Computed values

Calculations on Zr3VFe8 (space group R3m) with r²SCAN + spin-orbit coupling yield a magneto-crystalline anisotropy energy density K_MCA of 0.27 MJ/m³, a magnetocrystalline anisotropy energy of 0.032 meV per magnetic atom, a magnetic anisotropy field H_K of 0.76 T, a magnetic hardness parameter of 0.65, an upper bound on (BH)_max of 156 kJ/m³ and a spin magnetization of 0.89 T.
With HSE06, we obtain for BaPt(AsO4)2 (space group C2/m) a theoretical energy band gap of 3.34 eV.
Calculations on Y2Ga2AlN5 (space group R3m) with HSE06 yield a theoretical energy band gap of 2.63 eV.
With r²SCAN, we obtain for BaPd3Al5 (space group Cmcm) a resistivity–mean free path product along the worst axis of 37.9 ×10⁻¹⁶ Ω m².
Calculations on KCo(SeO4)2 (space group C2/m) with r²SCAN+U shifted to the HSE06 gap yield a static refractive index n(0) of 1.83, an electronic part of the relative permittivity (ε_el) of 3.36, a long-wavelength birefringence of 0.027, a double refraction for 589 nm light of 0.035, an Abbe coefficient of 9.4 and a direct absorption onset at α = 1 μm⁻¹ of 3.00 eV.
With SevenNet-l3i5 (machine-learned potential), we obtain for Ni-site Pt (12-fold site) in CeNi9Si2 (space group I4_1/amd) (1 in 18) an energy of substitution of -0.51 eV.
With r²SCAN, we obtain for Heusler Co2MnSi (space group Fm-3m) an absorption cross section per particle volume (C_abs/V) for a small sphere immersed in water, 400 to 700 nm of 6.7 μm²/μm³ and an absorption cross section per particle volume (C_abs/V) for a small sphere immersed in water, 700 to 1350 nm of 9.8 μm²/μm³.
With r²SCAN, we obtain for Y2NiIrAl (space group Imm2) a R at λ = 450 nm of 49 %, a R at λ = 550 nm of 49 %, a R at λ = 633 nm of 53 % and a R at λ = 650 nm of 54 %.